Calculated properties

At the r2SCAN+U level, Cu2Fe3V(PO4)6 in P1 shows an elastic constant (C45) of 6.0 GPa, an elastic constant (C46) of 0.1 GPa and an elastic constant (C56) of 7.3 GPa. At the r2SCAN+rVV10 level, KTlPbO$_2$ in C2/m, #12 shows an energy above hull of 55 meV/atom, a cohesive energy of 3.58 eV/atom, a density of 6.99 g/cm³ and a formation energy with spin-orbit coupling of -1.108 eV/atom.